AgV3O8 (space group P2_1/m), hole carriers / HSE06+SOC (remark: The holes are so heavy that they may hop rather than move in bands, which the calculation assumes) / S at carrier concentration 1e+18 cm⁻³ and T = 300 K 767 μV/K / S at carrier concentration 1e+19 cm⁻³ and T = 300 K 569 μV/K / S at carrier concentration 1e+20 cm⁻³ and T = 300 K 370 μV/K / S at carrier concentration 1e+21 cm⁻³ and T = 300 K 170 μV/K
Pd3Si4 (space group R-3m), +2.4% biaxial (0001) strain at constant perpendicular cell length / HLE17 / theoretical VBM–CBM gap 0.00 eV
Cs2CuCdBr6 (space group I4/mmm) / r2SCAN+rVV10 / magnetic moment per atom 0.00 μB/atom
Ca2TiO4 (space group Pnma), Ca_i / r2SCAN with HSE06 band edges (remark: further charges may be stable) / photoluminescence linewidth at room temperature for recombination of a valence-band hole with the defect in charge state +1 0.70 eV